DFT results

## Al2GaBAs4 in P-42m, No. 111
PBEsol results
V/N: 20.3 A^3/atom